Formula, Symmetry, Theory, Formation energy relative to the convex hull [meV per atom], E_coh [eV per atom], DOS at the Fermi level [per eV per atom], Unrenormalised electronic heat capacity coefficient [mJ/(mol K²)], ρ [g/cc], Formation energy E_f calculated with spin–orbit coupling (SOC) [eV per atom]
Ta2AgZn, "Cmm2, #35", r²SCAN, 126, 5.01, 0.58, 5.48, 13.22, 0.050